Computed values

formula & space group & method & result \\
\hline
YTh$_{3}$N$_{4}$ & Pm-3m, no. 221 & PET-MAD-S 1.6 (machine-learned potential) & unit cell volume 131.3 Å³; number of atoms in the cell 8 \\
BiScO3 & R3c & r2SCAN meta-GGA & unit cell volume (hexagonal axes, Z = 6) 413.7 Å³; volume per atom 13.79 Å³ \\
MgCu4Sn-type NdMgNi$_{4}$ & - & r2SCAN meta-GGA & conventional cell volume (24 atoms) 345.8 Å³ \\
B$_{5}$P & P4mm, no. 99 & r2SCAN meta-GGA & cell volume V 79.98 Å³; number of atoms in the cell 6; volume per atom 13.33 Å³ \\
CrSn$_{3}$P$_{4}$ & P2/c, no. 13 & r2SCAN+rVV10 & volume of the conventional unit cell (16 atoms) 325.4 Å³ \\
YCo2SiP & I4mm & SevenNet-l3i5 (machine-learned potential) & cell volume (10 atoms) 143.1 Å³; volume per atom 14.31 Å³ \\
NbPdZn$_{2}$ & P4/mmm, no. 123 & r2SCAN meta-GGA & cell volume 61.16 Å³; number of formula units Z 1 \\
Al$_{2}$S$_{3}$ & P-3m1, no. 164 & HSE06+D3 & unit cell volume 88.20 Å³; number of formula units Z 1 \\
NaLi$_{7}$B$_{4}$O$_{10}$ & P1, no. 1 & DFT (PBE) & unit cell volume (22 atoms) 215.1 Å³ \\
Sr$_{2}$Ag(BO$_{3}$)$_{2}$ & C2/m, no. 12 & r2SCAN meta-GGA & unit cell volume (22 atoms) 277.2 Å³; volume per atom 12.60 Å³ \\
SrPbHfTiO$_{6}$ & I-4, no. 82 & SevenNet-0 (machine-learned potential) & unit cell volume 264.0 Å³; number of formula units Z 2 \\
La$_{2}$Cu$_{2}$O$_{5}$ & P4$_{2}$/m, no. 84 & BEEF-vdW & conventional cell volume 253.4 Å³; number of atoms in the cell 18; volume per atom 14.08 Å³ \\